[the learned potential PET-MAD] CuTl3I4 (I-43m, #217): height above the crystal of the lowest other structure found, as a learned potential alone relaxes both = -8 meV per atom